First-principles data

Crystal, Symmetry, Case, Functional, Remark, Result
Si₂(CN₂)N₂, Aea2, "oxygen at the nitrogen position, site 8b, x/a = 0.03, y/b = 0.09, z/c = 0.06", DD-RSH-CAM, -, E(0/+1) - E_VBM 3.78 eV; E_CBM - E(0/+1) 3.68 eV; E(−1/0) - E_VBM 4.97 eV; E_CBM - E(−1/0) 2.49 eV
stibiocolumbite (NbSbO₄), -, nickel at the niobium position, r2SCAN with HSE06 band edges, further charges may be stable, E(−3/−1) - E_VBM 0.88 eV; E_CBM - E(−3/−1) 2.84 eV
chalcopyrite CuGaSe2, I-42d, interstitial Cu, DFT-HSE06, -, E(0/+1) - E_VBM 1.41 eV; E_CBM - E(0/+1) 0.01 eV
Rb₂SbB₃O₈, P2₁/c, "vacancy on the oxygen sublattice, on the 4e position, fractional coordinates 0.05, 0.65, 0.71", DD-RSH-CAM, -, E(+1/+2) - E_VBM 4.27 eV; E_CBM - E(+1/+2) 4.03 eV; E(0/+1) - E_VBM 4.47 eV; E_CBM - E(0/+1) 3.83 eV
Ca₂(Se₂O₅)(SeO₃), P-1, hydrogen at an interstitial site, r2SCAN with HSE06 band edges, -, E(−1/+1) - E_VBM 3.11 eV; E_CBM - E(−1/+1) 1.81 eV
CaGe4O9, C2, Ge on Ca's site, DFT-HSE06, -, E(0/+2) - E_VBM 1.87 eV; E_CBM - E(0/+2) 3.30 eV
InGaZnO₄ glass, -, "platinum at the indium position, mean of the individual site values", DFT-HSE06, this method failed its lab check; a learned potential made the glass, E(0/+1) - E_VBM 1.89 eV; E_CBM - E(0/+1) 0.80 eV; E(−1/0) - E_VBM 2.39 eV; E_CBM - E(−1/0) 0.30 eV; E(−3/−2) - E_VBM 2.86 eV; E_CBM - E(−3/−2) -0.13 eV
MgSi₂B₁₂, Pnma, "arsenic at the silicon position, 4c lattice site at (0.42, 0.25, 0.1) in reduced coordinates", DFT-HSE06, -, E(0/+1) - E_VBM 2.55 eV; E_CBM - E(0/+1) 0.09 eV
BaAg2SnSe4, I222, F on Se's site, DFT-HSE06, further charges may be stable, E(−1/+1) - E_VBM 0.18 eV; E_CBM - E(−1/+1) 0.68 eV
γ-WO₃, -, "vacancy on the tungsten sublattice, on the 4e position, fractional coordinates 0.47, 0.53, 0.72", DFT-HSE06, -, E(−2/−1) - E_VBM 1.90 eV; E_CBM - E(−2/−1) 1.00 eV; E(−6/−2) - E_VBM 2.19 eV; E_CBM - E(−6/−2) 0.71 eV
Sn2O(CN2), Pccn, O on N's site, r2SCAN with HSE06 band edges, -, E(−1/+1) - E_VBM 1.41 eV; E_CBM - E(−1/+1) 0.59 eV
Sc6WO12, R-3, interstitial Sc, r2SCAN with HSE06 band edges, further charges may be stable, E(+2/+3) - E_VBM 3.59 eV; E(+1/+2) - E_VBM 3.81 eV